Simulation summary

Calculations on Am₂PN₄ (#62) with r²SCAN yield an electric field gradient V_zz at P of 1.34 ×10²¹ V/m² and a η of the EFG at P of 0.98.
Calculations on Ca2AgAl7 (P-4m2) with r²SCAN yield an electric field gradient V_zz at Ca of 0.94 ×10²¹ V/m², a η of the EFG at Ca of 0.45, an unsigned quadrupole coupling constant (QCC) of Ca of 0.932 MHz, a highest Ca NQR frequency of 0.196 MHz, an electric field gradient V_zz at Ag of -3.54 ×10²¹ V/m² and a η of the EFG at Ag of 0.00.
With r²SCAN, we obtain for Pt₄Cu₅Ag (#47) an electric field gradient V_zz at Ag of -6.27 ×10²¹ V/m² and a η of the EFG at Ag of 0.28.
With r²SCAN, we obtain for CaZnIn₅ (#123) an electric field gradient V_zz at Ca of 0.24 ×10²¹ V/m², a η of the EFG at Ca of 0.00, an unsigned quadrupole coupling constant (QCC) of Ca of 0.237 MHz, a highest Ca NQR frequency of 0.051 MHz, an electric field gradient V_zz at Zn of 0.14 ×10²¹ V/m² and a η of the EFG at Zn of 0.00.
Calculations on ScCoGe₃ (#65) with r²SCAN yield an electric field gradient V_zz at Sc of 1.33 ×10²¹ V/m², a η of the EFG at Sc of 0.47, an unsigned quadrupole coupling constant (QCC) of Sc of 7.08 MHz, a highest Sc NQR frequency of 1.48 MHz, an electric field gradient V_zz at Co of -3.12 ×10²¹ V/m² and a η of the EFG at Co of 0.09.